Simulation summary

Cu(111) in contact with TeO$_{2}$(101)
functional: r2SCAN+rVV10
remark: this method failed a lab check: a work of adhesion's change between two substrates
interfacial work of separation: 0.78 J/m2
W$_{ad}$ (capped at 2γ_metal): 0.78 J/m2
Young's contact angle: 125 deg

Ru(0001) on GaN(10−10) (wurtzite structure)
functional: r2SCAN+rVV10
remark: this method failed its lab check
interfacial work of separation: 2.55 J/m2
W$_{ad}$ (capped at 2γ_metal): 2.55 J/m2
Young's contact angle: 102 deg

monoclinic Y$_{2}$SiO$_{5}$(20$\bar{1}$) on trigonal BeF$_{2}$(10$\bar{1}$1)
functional: r2SCAN+rVV10
interfacial work of separation: 1.67 J/m2
closest atomic contact across the interface: 1.54 Å
interface dipole Δ: -1.52 eV

cubic TiRu(100) on hexagonal AlN(10$\bar{1}$0), coincidence cell 2
functional: r2SCAN+rVV10
remark: this method failed a lab check: work of separation
interfacial work of separation: 2.73 J/m2

P4/mmm CoPt(100) on C2/m Al2O3(100)
functional: r2SCAN+rVV10
remark: this method failed a lab check: work of separation
interfacial work of separation: 0.76 J/m2

CoAl(110) on ZrO2(001) (baddeleyite structure)
functional: r2SCAN+rVV10
remark: this method failed a lab check: a work of adhesion's change between two substrates
interfacial work of separation: 1.66 J/m2
W$_{ad}$ (capped at 2γ_metal): 1.66 J/m2
Young's contact angle: 112 deg

cubic Mo(110) on cubic LiGa(110), coincidence cell 2
functional: r2SCAN+rVV10
interfacial work of separation: 3.35 J/m2
closest atomic contact across the interface: 2.64 Å
contact potential difference Φ(Mo) − Φ(LiGa): 0.756 eV

Pnma Ca2Ge(011) on I-42m Cu2HgGeS4(110)
functional: r2SCAN+rVV10
interfacial work of separation: 1.97 J/m2
closest atomic contact across the interface: 2.34 Å
interface dipole Δ: -2.73 eV

tetragonal In(110) on tetragonal LuVO$_{4}$(110)
functional: r2SCAN+rVV10
remark: this method failed a lab check: work of separation
interfacial work of separation: 0.43 J/m2

orthorhombic HfSi$_{2}$(001) on orthorhombic ScAlO$_{3}$(001)
functional: r2SCAN+rVV10
remark: this method failed a lab check: work of separation
interfacial work of separation: 1.22 J/m2

I41/a BaAu2O4(110) on Pm-3m CsCl(110)
functional: r2SCAN+rVV10
interfacial work of separation: 0.489 J/m2
closest atomic contact across the interface: 2.36 Å
interface dipole Δ: 1.70 eV

cubic Rh(110) on cubic Nb$_{3}$Te(110)
functional: r2SCAN+rVV10
interfacial work of separation: 6.30 J/m2
closest atomic contact across the interface: 2.51 Å
contact potential difference Φ(Rh) − Φ(Nb$_{3}$Te): 1.04 eV

cubic VTc(110) on rhombohedral InF$_{3}$(10$\bar{1}$4)
functional: r2SCAN+rVV10
remark: this method failed a lab check: work of separation
interfacial work of separation: 2.46 J/m2

Pm-3m SrZrO3(100) on I4/mmm Sr2TiO4(001)
functional: r2SCAN+rVV10
interfacial work of separation: 1.33 J/m2
closest atomic contact across the interface: 2.19 Å
interface dipole Δ: 1.66 eV

Pbcm PbO(100) on Ima2 Ca2Ga2O5(010)
functional: r2SCAN+rVV10
interfacial work of separation: 0.496 J/m2
closest atomic contact across the interface: 2.77 Å
interface dipole Δ: -0.464 eV

cubic BaS(100) on cubic LiF(100)
functional: r2SCAN+rVV10
interfacial work of separation: 0.36 J/m2
closest atomic contact across the interface: 2.56 Å
interface dipole Δ: 0.21 eV

cubic Nb$_{3}$Te(100) on orthorhombic Ru$_{2}$Si(001), coincidence cell 2
functional: r2SCAN+rVV10
interfacial work of separation: 4.27 J/m2
closest atomic contact across the interface: 2.47 Å
contact potential difference Φ(Nb$_{3}$Te) − Φ(Ru$_{2}$Si): -0.893 eV

monoclinic Al$_{2}$O$_{3}$(100) on cubic LiF(100)
functional: r2SCAN+rVV10
interfacial work of separation: 1.31 J/m2
closest atomic contact across the interface: 1.98 Å
interface dipole Δ: 1.38 eV

P-3m1 Pr2O3(0001) on F-43m ZnS(111)B, fit 2
functional: r2SCAN+rVV10
interfacial work of separation: 0.989 J/m2
closest atomic contact across the interface: 1.87 Å
interface dipole Δ: -0.0534 eV

P63/mmc Ti2AlN(0001) on Fd-3m CoAl2O4(111)
functional: r2SCAN+rVV10
remark: this method failed a lab check: work of separation
interfacial work of separation: 3.04 J/m2

Pnma GeSe(100) on P42/m La2Pd2O5(111)
functional: r2SCAN+rVV10
interfacial work of separation: 1.23 J/m2
closest atomic contact across the interface: 1.75 Å
interface dipole Δ: 0.690 eV

F-43m ZnSe(110) on Fd-3m Ge(110)
functional: r2SCAN+rVV10
interfacial work of separation: 1.53 J/m2
closest atomic contact across the interface: 2.40 Å
interface dipole Δ: -0.105 eV

cubic DyH$_{2}$(111) on tetragonal Fe$_{2}$B(101)
functional: r2SCAN+rVV10
interfacial work of separation: 2.62 J/m2
closest atomic contact across the interface: 1.71 Å
contact potential difference Φ(DyH$_{2}$) − Φ(Fe$_{2}$B): -1.33 eV

orthorhombic Si$_{2}$N$_{2}$O(110) on tetragonal HfO$_{2}$(001)
functional: r2SCAN+rVV10
interfacial work of separation: 2.77 J/m2
closest atomic contact across the interface: 1.66 Å
interface dipole Δ: 0.429 eV

trigonal BaMg$_{2}$Sb$_{2}$(0001) on orthorhombic OsAs$_{2}$(010)
functional: r2SCAN+rVV10
interfacial work of separation: 0.78 J/m2
closest atomic contact across the interface: 2.53 Å
interface dipole Δ: -1.13 eV

cubic ZnSe(100) on cubic CaS(100)
functional: r2SCAN+rVV10
interfacial work of separation: 0.809 J/m2
closest atomic contact across the interface: 2.38 Å
interface dipole Δ: 1.30 eV

hexagonal Co(0001) on cubic CdTe(111)B
functional: r2SCAN+rVV10
remark: this method failed a lab check: work of separation
interfacial work of separation: 1.83 J/m2

Sn(100) in contact with MgO(001)
functional: r2SCAN+rVV10
remark: this method failed a lab check: a work of adhesion's change between two substrates
interfacial work of separation: 0.45 J/m2
W$_{ad}$ (capped at 2γ_metal): 0.45 J/m2
Young's contact angle: 104 deg
experimental value: Sn on MgO: work of adhesion 0.084 J/m² (single crystal, (111) face, 873 K, liquid metal, purified H2, as-received surface, contact angle)

orthorhombic GeSe(001) on cubic Si(110), coincidence cell 4
functional: r2SCAN+rVV10
interfacial work of separation: 1.10 J/m2
closest atomic contact across the interface: 2.31 Å
interface dipole Δ: -0.269 eV

Pm-3m Pd3Sn(110) on F-43m GaP(110)
functional: r2SCAN+rVV10
remark: this method failed a lab check: work of separation
interfacial work of separation: 2.29 J/m2

hexagonal TaB$_{2}$(10$\bar{1}$1) on hexagonal SrCuAs(0001)
functional: r2SCAN+rVV10
remark: this method failed a lab check: work of separation
interfacial work of separation: 1.11 J/m2

In(101) in contact with W$_{2}$C(111)
functional: r2SCAN+rVV10
interfacial work of separation: 2.36 J/m2
W$_{ad}$ (capped at 2γ_metal): 1.03 J/m2
Young's contact angle: 0 deg
interfacial spacing d: 1.64 Å